When galena (PbS) (Fm-3m, no. 225) is calculated with PBE, the unit cell volume is 216.1 Å³ and the number of formula units Z is 4.